Simulation summary

β-In0.25Ga1.75O3/β-AlIn0.5Ga0.5O3 on β-In0.25Ga1.75O3(−201) by a dielectric-dependent hybrid+SOC -> CBM of β-AlIn0.5Ga0.5O3 relative to β-In0.25Ga1.75O3 0.375 eV, calculated band gap Eg of β-In0.25Ga1.75O3 4.757 eV, calculated band gap Eg of β-AlIn0.5Ga0.5O3 5.123 eV
GaSb/AlSb heterostructure, (001) orientation, at the in-plane lattice constant of Al0.75Ga0.25Sb by HSE06+SOC -> CBM of AlSb relative to GaSb 0.522 eV, VBM of GaSb relative to AlSb 0.497 eV, calculated band gap Eg of GaSb 0.503 eV, calculated band gap Eg of AlSb 1.522 eV; vs experiment: the interface of GaSb with AlSb: conduction band offset = 0.49 eV (AlSb's edge is the higher), valence band offset = 0.4 eV (GaSb's edge is the higher, superlattice)
Al0.875In0.125N/Ga0.125Al0.875N heterostructure, (10−10) orientation, at the in-plane lattice constant of Al0.875In0.125N by HSE06+SOC -> CBM of Ga0.125Al0.875N relative to Al0.875In0.125N 0.502 eV, calculated band gap Eg of Al0.875In0.125N 4.41 eV, calculated band gap Eg of Ga0.125Al0.875N 5.10 eV
PbZr0.75Ti0.25O3/SrZr0.25Hf0.75O3 on SrZr0.25Hf0.75O3(001) by a dielectric-dependent hybrid+SOC (remark: this method failed a lab check: barrier for electrons) -> CBM of SrZr0.25Hf0.75O3 relative to PbZr0.75Ti0.25O3 1.775 eV
Ge0.5625Si0.4375/Ge heterostructure, (001) orientation, at the in-plane lattice constant of Si0.25Ge0.75 by HSE06+SOC -> CBM of Ge relative to Ge0.5625Si0.4375 0.228 eV, VBM of Ge0.5625Si0.4375 relative to Ge -0.378 eV, calculated band gap Eg of Ge0.5625Si0.4375 0.855 eV, calculated band gap Eg of Ge 0.704 eV
InP/InP0.875As0.125 heterostructure, (001) orientation, at the in-plane lattice constant of InP by HSE06+SOC -> CBM of InP0.875As0.125 relative to InP -0.058 eV, VBM of InP relative to InP0.875As0.125 -0.092 eV, calculated band gap Eg of InP 1.384 eV, calculated band gap Eg of InP0.875As0.125 1.234 eV
AlN/Al0.75Ga0.25N on Al0.8125Ga0.1875N(0001) by HSE06+SOC -> CBM of Al0.75Ga0.25N relative to AlN -0.450 eV, calculated band gap Eg of AlN 5.531 eV, calculated band gap Eg of Al0.75Ga0.25N 4.951 eV
Mg0.3125Cd0.6875Te/CdTe heterostructure, (001) orientation, at the in-plane lattice constant of CdTe by HSE06+SOC -> CBM of CdTe relative to Mg0.3125Cd0.6875Te -0.274 eV, VBM of Mg0.3125Cd0.6875Te relative to CdTe -0.185 eV, calculated band gap Eg of Mg0.3125Cd0.6875Te 1.725 eV, calculated band gap Eg of CdTe 1.266 eV
CdTe0.4375S0.5625/ZnTe heterostructure, (001) orientation, at the in-plane lattice constant of ZnTe by HSE06+SOC -> CBM of ZnTe relative to CdTe0.4375S0.5625 1.128 eV, VBM of CdTe0.4375S0.5625 relative to ZnTe -0.433 eV, calculated band gap Eg of CdTe0.4375S0.5625 1.293 eV, calculated band gap Eg of ZnTe 1.989 eV
InP0.0625As0.9375/Al0.1875In0.8125As heterostructure, (110) orientation, at the in-plane lattice constant of GaAs0.25Sb0.75 by HSE06+SOC -> CBM of Al0.1875In0.8125As relative to InP0.0625As0.9375 0.187 eV, VBM of InP0.0625As0.9375 relative to Al0.1875In0.8125As 0.136 eV, calculated band gap Eg of InP0.0625As0.9375 0.401 eV, calculated band gap Eg of Al0.1875In0.8125As 0.723 eV